DFT results

PBEsol+DMFT predicts that a (101)-oriented RhCo₄ surface (I4/mmm, no. 139) (t_film = 10.1 Å) has a Sommerfeld parameter γ of 78.40 mJ/(mol K²). PBEsol+DMFT predicts that CaCuO₂ (P4/mmm, no. 123) has a Sommerfeld parameter γ of 3.876 mJ/(mol K²).